Calculated properties

Calculations on LaCuAl4 (space group Cmcm) with r2SCAN meta-GGA yield an average Bader volume per La atom of 22.2 Å^3, an average Bader volume per Cu atom of 25.3 Å^3 and an average Bader volume per Al atom of 16.2 Å^3. Calculations on 3R-gallium selenide (uniaxially strained by +0.8% along [1-100]) with PET-OMat-S+D3(BJ) (machine-learned potential) yield a strain energy of 0.404 meV/atom and a uniaxial stress σ (positive in tension) of 0.655 GPa. With r²SCAN + SOC, we obtain for n-type conduction in Cu2ZrTe2Se (space group C2/m) (remark: The undoped crystal's own electrons and holes change the coefficient by 10 μV/K or more up to 10¹⁸ per cm³ at 300 K, up to 10¹⁹ at 600 K and up to 10²⁰ at 900 K, and the second set's often at heavier doping and lower temperature too. Those values, of which some even have their sign reversed, hang on the gap, and on giving electrons and holes the same relaxation time. r2SCAN usually makes a gap too narrow. HSE06 gives these bands a gap of 0.60 eV) a largest ratio of power factor to scattering time at 300 K of 6.9 ×10¹⁰ W/(m K² s), a largest ratio of power factor to scattering time at 600 K of 16 ×10¹⁰ W/(m K² s) and a largest ratio of power factor to scattering time at 900 K of 21 ×10¹⁰ W/(m K² s). Calculations on amorphous silicon-arsenic-antimony-selenium (19 at.% Si, 9 at.% As, 7 at.% Sb and 65 at.% Se) with r2SCAN meta-GGA (remark: a learned potential made the glass) yield a static dielectric constant of 9.668.